Computed values

According to HSE06 hybrid DFT, Al2SnO4 (space group No. 40) has a calculated minimum direct energy gap of 4.68 eV.